monoclinic Cs2CeAs2O6 (C2/m) | r2SCAN+rVV10 | Vzz at the As nucleus: -22.6 ×10²¹ V/m² | ηQ(As): 0.02 | magnitude of the As quadrupole coupling constant: 170 MHz | highest nuclear quadrupole resonance frequency of arsenic: 84.8 MHz
hexagonal Sc4SiC2Bi (P-6m2) | r²SCAN | Vzz at the Si nucleus: -9.39 ×10²¹ V/m² | ηQ(Si): 0.00 | Vzz at the C nucleus: 0.50 ×10²¹ V/m² | ηQ(C): 0.00 | Vzz at the Bi nucleus: -82.8 ×10²¹ V/m² | ηQ(Bi): 0.00
orthorhombic MgNiSnO4 (Imma) | r2SCAN+U | Vzz at the Mg nucleus: -0.34 ×10²¹ V/m² | ηQ(Mg): 0.49 | magnitude of the Mg quadrupole coupling constant: 1.64 MHz | highest nuclear quadrupole resonance frequency of magnesium: 0.472 MHz | Vzz at the Ni nucleus: 2.61 ×10²¹ V/m² | ηQ(Ni): 0.15
RbK2ScV2O8 (P-3m1) | r²SCAN | Vzz at the Rb nucleus: -3.99 ×10²¹ V/m² | ηQ(Rb): 0.00 | magnitude of the Rb quadrupole coupling constant: 12.9 MHz | highest nuclear quadrupole resonance frequency of rubidium: 6.43 MHz | Vzz at the K nucleus: 0.095 ×10²¹ V/m² | ηQ(K): 0.00
triclinic RbPuGeSe4 (P-1) | r2SCAN+rVV10 | Vzz at the Rb nucleus: 2.39 ×10²¹ V/m² | ηQ(Rb): 0.23 | magnitude of the Rb quadrupole coupling constant: 7.72 MHz | highest nuclear quadrupole resonance frequency of rubidium: 3.89 MHz | Vzz at the Ge nucleus: -2.40 ×10²¹ V/m² | ηQ(Ge): 0.56
KY3F10 (Fm-3m) | r²SCAN | Vzz at the K nucleus: 0.00 ×10²¹ V/m² | Vzz at the Y nucleus: 4.18 ×10²¹ V/m² | ηQ(Y): 0.00
Pd3Pt4Zn (C2/m) | r²SCAN | Vzz at the Zn nucleus: -3.32 ×10²¹ V/m² | ηQ(Zn): 0.40 | magnitude of the Zn quadrupole coupling constant: 9.78 MHz | highest nuclear quadrupole resonance frequency of zinc: 2.85 MHz
Ca2Au7Ge2 (C2/m) | r²SCAN | Vzz at the Ca nucleus: 2.41 ×10²¹ V/m² | ηQ(Ca): 0.48 | magnitude of the Ca quadrupole coupling constant: 2.38 MHz | highest nuclear quadrupole resonance frequency of calcium: 0.497 MHz | Vzz at the Ge nucleus: 2.32 ×10²¹ V/m²
tetragonal ordered Hf0.8Ti0.2Rh (P4/mmm) | r²SCAN | Vzz at the Ti nucleus: 0.25 ×10²¹ V/m² | ηQ(Ti): 0.00 | magnitude of the Ti quadrupole coupling constant: 1.49 MHz | highest nuclear quadrupole resonance frequency of titanium: 0.320 MHz
Ti2NbNi2 (P4/mbm) | r²SCAN | Vzz at the Ti nucleus: -0.28 ×10²¹ V/m² | ηQ(Ti): 0.80 | magnitude of the Ti quadrupole coupling constant: 1.70 MHz | highest nuclear quadrupole resonance frequency of titanium: 0.338 MHz | Vzz at the Nb nucleus: 9.94 ×10²¹ V/m² | ηQ(Nb): 0.00
tetragonal BaRh2GaSn (I4mm) | r²SCAN | Vzz at the Ba nucleus: -15.5 ×10²¹ V/m² | ηQ(Ba): 0.00 | magnitude of the Ba quadrupole coupling constant: 88.3 MHz | highest nuclear quadrupole resonance frequency of barium: 44.1 MHz | Vzz at the Rh nucleus: 1.25 ×10²¹ V/m² | ηQ(Rh): 0.22
tetragonal AgGaTe2 (P-4m2) | r2SCAN+rVV10 | Vzz at the Ag nucleus: -4.01 ×10²¹ V/m² | ηQ(Ag): 0.00 | Vzz at the Ga nucleus: 0.84 ×10²¹ V/m² | ηQ(Ga): 0.00 | magnitude of the Ga quadrupole coupling constant: 3.49 MHz | highest nuclear quadrupole resonance frequency of gallium: 1.75 MHz